Simulation summary

With PET-OMat-S+D3(BJ) (machine-learned potential), we obtain for AgCl6K2La in Fm-3m a cell volume of 1265 Å³ and a number of atoms in the cell of 40.
Calculations on HgIr3La2 in R-3m with DFT-HSE06 yield a cell volume (hexagonal axes, 18 atoms) of 360.0 Å³ and a volume per atom of 20.00 Å³.
With PET-OMAD-S (machine-learned potential), we obtain for Pb4S3Se2Sn in Imm2 a cell volume of 527.8 Å³ and a number of atoms in the cell of 20.
With EAM (force field), we obtain for Co9MoTa2 in R3m a cell volume (hexagonal axes) of 439.4 Å³, a number of formula units Z of 3 and a volume per atom of 12.20 Å³.
Calculations on ReMoO6 in P21/m with PET-OMAD-S (machine-learned potential) (remark: doubtful) yield a cell volume of 214.3 Å³ and a number of formula units Z of 2.
With SevenNet-0 (machine-learned potential), we obtain for CrCuTe2 in P-4m2 a cell volume (Z = 1) of 111.8 Å³.
With DFT-r2SCAN, we obtain for Au2MgNi in I-4m2 a cell volume (8 atoms) of 123.1 Å³.
Calculations on Pd4Sb4TiY3 in P-43m with DFT-r2SCAN yield a cell volume of 273.7 Å³, a number of formula units Z of 1 and a volume per atom of 22.81 Å³.
With r2SCAN+SOC, we obtain for MgSi in Pnma a cell volume (Z = 4) of 151.0 Å³.
Calculations on K3HfS3 in C2/m with r2SCAN+rVV10 yield a cell volume (Z = 4) of 831.9 Å³.
With rev-vdW-DF2, we obtain for C2Co4CuFeSc2 in I4/mmm a cell volume (Z = 2) of 222.3 Å³.
Calculations on Nb8Ni3Ru in C2/m with HISS+SOC (remark: doubtful: it relaxed to a cell whose proportions differ from the given one's by over 8%) yield a cell volume of 373.0 Å³ and a number of atoms in the cell of 24.
With MACE-MPA-0 (machine-learned potential), we obtain for Al4CoRh2Ru in P4mm a cell volume of 104.9 Å³ and a number of formula units Z of 1.
With DFT-HSE06, we obtain for Mn3OsSi4Y2 in P-4m2 (remark: doubtful) a cell volume (10 atoms) of 171.4 Å³.
Calculations on SiSn2 in Imm2 with DFT-PBE yield a cell volume (12 atoms) of 366.9 Å³.
With DFT-PBEsol, we obtain for ClNNi2 in P3m1 a cell volume of 51.09 Å³ and a number of formula units Z of 1.
With DFT-PBE, we obtain for Si2TaZr in Pmmm a cell volume (4 atoms) of 67.85 Å³.
Calculations on AuCd3Sr4 in Pmm2 with vdW-DF2 yield a cell volume (Z = 1) of 279.8 Å³ and a volume per atom of 34.98 Å³.
With DFT-r2SCAN, we obtain for Mg2O4Zr in Fd-3m a cell volume (Z = 8) of 641.4 Å³.
With DFT-r2SCAN, we obtain for CuAu-ordered InGaP2 in P-4m2 a cell volume of 91.42 Å³, a number of formula units Z of 1 and a volume per atom of 22.85 Å³.
With DFT-PBE, we obtain for hafnium diselenide in P2_1/c a cell volume (Z = 4) of 283.3 Å³.
With DFT-PBEsol, we obtain for N2SrTi in P4/nmm a cell volume of 113.7 Å³ and a number of formula units Z of 2.
Calculations on Ge3Ni6SiTi in P-6m2 with HSEsol yield a cell volume of 132.3 Å³ and a number of atoms in the cell of 11.
Calculations on Cu2ZnSiO4 in C2/m with DFT-r2SCAN yield a cell volume of 165.4 Å³, a number of atoms in the cell of 16 and a volume per atom of 10.34 Å³.